With r2SCAN, we obtain for InTe (Fm-3m) ([001]–[110] shear strain: +1.5%) a mean nearest-neighbour distance of 3.114 angstrom, a shortest Te nearest-neighbour distance of 3.114 angstrom and a maximum distance from Te to its first-shell neighbors of 3.114 angstrom.
Calculations on B2NP (P-4m2) (+2% equibiaxial strain in (001), other strain components zero) with r2SCAN yield a mean nearest-neighbour distance of 1.764 angstrom, a shortest N nearest-neighbour distance of 1.717 angstrom and a maximum distance from N to its first-shell neighbors of 1.717 angstrom.
With r2SCAN, we obtain for Zr3NbGa2C2 (P3m1) (on the lattice of Zr3NbAl2C2) a mean nearest-neighbour distance of 2.442 angstrom and a Ga-site bond length averaged over the 12 nearest neighbours of 3.127 angstrom.
With r2SCAN, we obtain for Sn3Si5GeC3 (Cm) (+3% equibiaxial strain in (001), other strain components zero) a mean nearest-neighbour distance of 2.134 angstrom, a shortest C nearest-neighbour distance of 1.905 angstrom and a maximum distance from C to its first-shell neighbors of 2.309 angstrom.
With PBEsol, we obtain for MgNi6Ga (P4/mmm) (same cell size and shape as MgPt6Ga) a mean nearest-neighbour distance of 2.649 angstrom and a Ni-site bond length averaged over the 12 nearest neighbours of 2.760 angstrom.
With r2SCAN, we obtain for La2YNi9 (R-3m) ([0001]–[1-100] shear strain: +1.12%) a mean nearest-neighbour distance of 2.541 angstrom, a shortest Ni nearest-neighbour distance of 2.408 angstrom and a maximum distance from Ni to its first-shell neighbors of 2.623 angstrom.
With PBEsol, we obtain for Fe3C (R-3c) (↑↑↓) a mean nearest-neighbour distance of 1.884 angstrom.
Calculations on AgAuIn4 (P4/mmm) (same cell size and shape as NiAuIn4) with r2SCAN yield a mean nearest-neighbour distance of 2.756 angstrom and an Ag-site bond length averaged over the 8 nearest neighbours of 2.755 angstrom.
With r2SCAN, we obtain for Ga2AlPAs2 (P3m1) (+1.5% equibiaxial strain in (0001), other strain components zero) a mean nearest-neighbour distance of 2.431 angstrom, a shortest Ga nearest-neighbour distance of 2.385 angstrom and a maximum distance from Ga to its first-shell neighbors of 2.465 angstrom.
Calculations on kotulskite (PdTe) (P63/mmc) (+3.38% shear strain between [1-100] and [0001]) with r2SCAN yield a mean nearest-neighbour distance of 2.775 angstrom, a shortest Te nearest-neighbour distance of 2.771 angstrom and a maximum distance from Te to its first-shell neighbors of 2.855 angstrom.
Calculations on a (10-11) slab of WRh3 (P63/mmc) (film 6.4 angstroms in thickness) with r2SCAN yield a mean nearest-neighbour distance of 2.510 angstrom, a slab thickness d between the centres of the outermost atoms of 5.692 angstrom and a shortest interatomic distance d_min of 2.444 angstrom.
Calculations on a (001) slab of Ti6C2O (P42/mnm) (film 4.6 angstroms in thickness) with r2SCAN yield a mean nearest-neighbour distance of 1.990 angstrom, a slab thickness d between the centres of the outermost atoms of 3.183 angstrom and a shortest interatomic distance d_min of 1.935 angstrom.
With r2SCAN, we obtain for a (100) slab of SrCuRhSb2 (P4/nmm) (film 6.8 angstroms in thickness) a mean nearest-neighbour distance of 2.721 angstrom, a slab thickness d between the centres of the outermost atoms of 5.023 angstrom and a shortest interatomic distance d_min of 2.557 angstrom.
Calculations on a (001) slab of B19′ NiTi (film 13.9 angstroms in thickness) with r2SCAN yield a mean nearest-neighbour distance of 2.509 angstrom, a slab thickness d between the centres of the outermost atoms of 11.86 angstrom and a shortest interatomic distance d_min of 2.502 angstrom.
Calculations on Mg4Ge3Se5Te2 (R3m) (-3% equibiaxial strain in (0001), other strain components zero) with HSE06 yield a mean nearest-neighbour distance of 2.747 angstrom, a shortest Se nearest-neighbour distance of 2.709 angstrom and a maximum distance from Se to its first-shell neighbors of 2.782 angstrom.
With r2SCAN, we obtain for CuPt4 (I4/m) (+1.6% equibiaxial strain in (001), other strain components zero) a mean nearest-neighbour distance of 2.724 angstrom, a shortest Cu nearest-neighbour distance of 2.754 angstrom and a maximum distance from Cu to its first-shell neighbors of 2.775 angstrom.